Calculated properties

r2SCAN+U run on MgFeAlO4 (space group P4122), at 300 K finished: frequency below which heat is carried in 100 nm grains (50%) = 109 cm-1, frequency below which heat is carried in 100 nm grains (90%) = 268 cm-1
DFT-r2SCAN run on Ge3O4 (space group Pbam), at 600 K finished: frequency below which heat is carried in 100 nm grains (50%) = 89 cm-1, frequency below which heat is carried in 100 nm grains (90%) = 260 cm-1
DFT-r2SCAN run on RhNbO4 (space group P2/c), at 300 K finished: frequency below which heat is carried in 100 nm grains (50%) = 113 cm-1, frequency below which heat is carried in 100 nm grains (90%) = 273 cm-1
r2SCAN+U run on wurtzite manganese(II) oxide, at 300 K finished: frequency below which heat is carried in 100 nm grains (50%) = 95 cm-1, frequency below which heat is carried in 100 nm grains (90%) = 168 cm-1
DFT-r2SCAN run on indium tantalate (space group Pnc2), at 600 K finished: frequency below which heat is carried in 100 nm grains (50%) = 79 cm-1, frequency below which heat is carried in 100 nm grains (90%) = 257 cm-1
r2SCAN+U run on KNiAsO4 (space group R-3), at 300 K finished: frequency below which heat is carried in 100 nm grains (50%) = 63 cm-1, frequency below which heat is carried in 100 nm grains (90%) = 168 cm-1
r2SCAN+rVV10 run on copper oxychloride (space group P21/m), at 300 K finished: frequency below which heat is carried in 100 nm grains (50%) = 75 cm-1, frequency below which heat is carried in 100 nm grains (90%) = 206 cm-1
r2SCAN+rVV10 run on SrSb2O4 (space group C2/m), at 300 K finished: frequency below which heat is carried in 100 nm grains (50%) = 59 cm-1, frequency below which heat is carried in 100 nm grains (90%) = 383 cm-1